crystal	space group	case	method	result
InAlS3	R3c	-	WC	formation energy from the elements -0.83 eV/atom
Ag2MgFeF7	Imma	-	r2SCAN+U	ΔE_hull 2 meV atom⁻¹; mass per unit volume 4.92 g/cc
ilmenite-type CuVO3	R-3	(0001) surface, ending in Cu over 3 O	r²SCAN	azimuthally averaged tensile surface stress -2.0 N/m
BaPd2Ag4	#139	-	TM	average DOS within approximately ±0.4 eV of the Fermi level 0.353 states/eV per atom